DFT results

At the SevenNet-l3i5+D3(BJ) (machine-learned potential) level, B2F3I3 (space group P-6) (at 1 GPa) shows a volume of 25 Å3/atom.
At the BEEF-vdW level, Ag2HgSnS3Se (space group Cm) (+1% uniaxial strain along [010]) shows a volume of 27 Å3/atom.
At the r2SCAN+U+rVV10 level, Br1 Cl2 Fe1 (space group C2/c, No. 15) shows a volume of 27 Å3/atom.
According to PBEsol, Ag2 Cs1 Se1 Ta1 Te3 (space group Ama2, No. 40) has a volume of 34 Å3/atom.